Simulation summary

ScBaTe$_2$F (P4/mmm) by r²SCAN → volume 28.4 Å³/atom
Ti$_2$BaF$_{10}$ (C2/c), F monovacancy (V$_\text{F}$), site 8f at 0.08 0.36 0.55 by r2SCAN with HSE06 band edges (remark: further charges may be stable; Its formation energy is below zero at every Fermi level, so either the crystal takes up this defect in bulk, or a competing phase that would limit it isn't listed) → unpaired electrons (charge +1) 0.00, unpaired electrons (charge 0) 1
NaPbNpBr6 (P-31c) by r2SCAN+rVV10 → effective density of valence states at 300 K 7.6e+20 per cm³, distance to the next valence band of its spin 0.00 eV, distance to the valence top of the other spin 1.73 eV
Al$_2$CaAs$_2$O$_7$ (R32) by DD-r2SCANH with spin-orbit coupling → excess of the least direct gap over the band gap by DD-r2SCANH 0.16 eV
Sc8AsP3Te4 (R-3m) by r²SCAN → volume 22.2 Å³/atom
NbRbTeO$_6$ (Ima2) by r²SCAN → computed least direct gap 3.37 eV
LaF3 (P63cm) by r²SCAN (remark: has imaginary modes; without LO-TO splitting) → highest zone-center phonon frequency 435 cm-1
C$_4$H$_{12}$N$_6$O$_3$ (P$\bar{1}$) by r2SCAN+rVV10 → formation energy -0.29 eV/atom